{"compound": "FrRb2Ag3Sb2", "space_group": "R-3m", "method": "PBEsol", "volume of the conventional unit cell (hexagonal axes) [Å³]": 805.1, "number of formula units Z": 3}
{"compound": "LaCoSb2", "space_group": "P4/nmm", "method": "PET-OMat-S (machine-learned potential)", "unit cell volume (Z = 2) [Å³]": 195.8}
{"compound": "SrNiP", "space_group": "P-6m2", "method": "MACE-MPA-0 (machine-learned potential)", "unit cell volume (Z = 1) [Å³]": 60.23, "volume per atom [Å³]": 20.08}
{"compound": "ZrPO3N", "space_group": "C2/m", "method": "r2SCAN+D4", "unit cell volume [Å³]": 259.2, "number of atoms in the cell": 24}
{"compound": "In2SnTe", "space_group": "I-42d", "method": "r2SCAN", "unit cell volume (Z = 4) [Å³]": 585.3}
{"compound": "In2Ga2P2SbAs", "space_group": "P2", "method": "LDA", "cell volume V (8 atoms) [Å³]": 197.9, "volume per atom [Å³]": 24.73}
{"compound": "Nb2Ru3", "space_group": "I4/mmm", "method": "r2SCAN+D3(BJ)-ATM", "unit cell volume [Å³]": 155.2, "number of formula units Z": 2}
{"compound": "hexagonal Li3Sb", "space_group": "P63/mmc", "method": "LDA", "unit cell volume [Å³]": 148.8, "number of formula units Z": 2}
{"compound": "Al4Se3STe2", "space_group": "C2", "method": "r2SCAN+SOC", "unit cell volume (20 atoms) [Å³]": 520.0}
{"compound": "Ge5S2Se3", "space_group": "I4/mmm", "method": "PET-MAD-S 1.6 (machine-learned potential)", "cell volume (20 atoms) [Å³]": 429.4, "volume per atom [Å³]": 21.47}
{"compound": "SnGeSi6", "space_group": "R3m", "method": "RPBE", "unit cell volume (hexagonal axes) [Å³]": 552.0, "number of atoms in the cell": 24}
{"compound": "alpha-Ta2C", "space_group": "P-3m1", "method": "r2SCAN", "volume of the conventional unit cell [Å³]": 41.40, "number of formula units Z": 1}
{"compound": "Bi2OSe2", "space_group": "P4/nmm", "method": "r2SCAN", "unit cell volume (10 atoms) [Å³]": 243.1, "volume per atom [Å³]": 24.31}
{"compound": "W2RhPt6", "space_group": "C2/m", "method": "r2SCAN", "volume of the unit cell [Å³]": 271.8, "number of atoms in the cell": 18}
{"compound": "Y5IrPd4", "space_group": "P4/mmm", "method": "r2SCAN", "unit-cell volume [Å³]": 211.2, "number of atoms in the cell": 10, "volume per atom [Å³]": 21.12}
{"compound": "GdIrSn", "space_group": "P-62m", "method": "r2SCAN+rVV10", "cell volume V (Z = 3) [Å³]": 190.6}
{"compound": "ZnCd5S2Te4", "space_group": "P3m1", "method": "PET-OMat-S (machine-learned potential)", "cell volume V (Z = 1) [Å³]": 379.7}
{"compound": "ZrCoGe3", "space_group": "Pbcm", "method": "r2SCAN", "unit cell volume (Z = 4) [Å³]": 324.8}
{"compound": "Ga3AlP4", "space_group": "Cm", "method": "r2SCAN", "conventional cell volume [Å³]": 328.7, "number of formula units Z": 2}
{"compound": "Hf2TaMoC4", "space_group": "I4/mmm", "method": "PBEsol", "unit cell volume (16 atoms) [Å³]": 180.7, "volume per atom [Å³]": 11.30}
{"compound": "galena (lead sulfide)", "space_group": "Fm-3m", "method": "PBEsol", "cell volume [Å³]": 205.5, "number of formula units Z": 4, "volume per atom [Å³]": 25.69}
{"compound": "Al4NP2As", "space_group": "R3m", "method": "PET-OMat-S (machine-learned potential)", "unit cell volume (hexagonal axes, Z = 3) [Å³]": 449.8, "volume per atom [Å³]": 18.74}
{"compound": "LuYAl2O6", "space_group": "Imm2", "method": "PBE", "unit-cell volume [Å³]": 203.8, "number of formula units Z": 2}
{"compound": "SrFe4Pb2", "space_group": "I4/mcm", "method": "PBE", "conventional cell volume (Z = 4) [Å³]": 562.2, "volume per atom [Å³]": 20.08}
{"compound": "CaO2", "space_group": "I4/mmm", "method": "LDA", "conventional cell volume [Å³]": 68.55, "number of atoms in the cell": 6}
{"compound": "NaB2NbO6", "space_group": "R-3", "method": "r2SCAN+D3(BJ)-ATM", "conventional cell volume (hexagonal axes, 30 atoms) [Å³]": 323.8}
{"compound": "Ba2BiIrO6", "space_group": "R-3", "method": "r2SCAN", "volume of the conventional unit cell (hexagonal axes) [Å³]": 458.4, "number of formula units Z": 3}
{"compound": "tetragonal YC2", "space_group": "I4/mmm", "method": "HISS", "volume of the unit cell [Å³]": 82.80, "number of formula units Z": 2, "volume per atom [Å³]": 13.80}
{"compound": "WGeSi", "space_group": "I4mm", "method": "PET-OMat-S (machine-learned potential)", "volume of the unit cell [Å³]": 87.13, "number of formula units Z": 2, "volume per atom [Å³]": 14.52}
{"compound": "BaSr3Zn2", "space_group": "P4mm", "method": "r2SCAN+SOC", "volume of the conventional unit cell [Å³]": 233.2, "number of formula units Z": 1}
{"compound": "Y2Pt2Au", "space_group": "Immm", "method": "optB88-vdW", "unit cell volume (Z = 2) [Å³]": 214.8, "volume per atom [Å³]": 21.48}
{"compound": "TaNbN2", "space_group": "Imm2", "method": "LDA", "unit cell volume [Å³]": 83.66, "number of atoms in the cell": 8}